Calculated properties

Sc6Ni16Ge7 [Fm-3m] by r2SCAN → r²SCAN fraction of the positive part of CTE(300 K) compensated by modes with γi < 0 0.00 %, r2SCAN full-QHA average linear CTE at 300 K 12.0 10⁻⁶/K, estimated high-temperature thermal pressure coefficient (r2SCAN) 5.42 MPa/K